{"compound": "β-tellurium monoiodide", "method": "r²SCAN+D4", "theoretical density [g/cm3]": 5.32, "signed distance to the hull of all other phases (positive above) [meV atom⁻¹]": -4, "expt.": "density 5.56 g/cm³ (β, single crystal, X-ray density, X-ray diffraction)"}